| Formula | Symmetry | Theory | Result |
|---|---|---|---|
| Nb2RuAl3 | P63/mmc, #194 | mBEEF | unit cell volume (Z = 2) 182.4 Å³ |
| Ni3V2O8 | Cmce, #64 | DFT-PBEsol | cell volume V 534.0 Å³; number of atoms in the cell 52 |
| HfMoSi4 | Cmme, #67 | DFT-PBE | unit cell volume 359.5 Å³; number of atoms in the cell 24; volume per atom 14.98 Å³ |
| Ti2In2O | P-3m1 | r2SCAN+rVV10 | unit cell volume (Z = 1) 81.70 Å³ |
| Rb4AgI5 | Immm, #71 | DFT-PBEsol | cell volume 857.6 Å³; number of formula units Z 2 |
| MnRhNiIn | Pmmm | DFT-PBEsol | unit cell volume 56.90 Å³; number of atoms in the cell 4 |
| Cs2Sr4BiSbO10 | C2/m, #12 | MACE-MPA-0 (machine-learned potential) | unit cell volume (36 atoms) 636.5 Å³; volume per atom 17.68 Å³ |
| Pt3Se | Cmcm, #63 | DFT (r2SCAN) | volume of the conventional unit cell (16 atoms) 272.9 Å³ |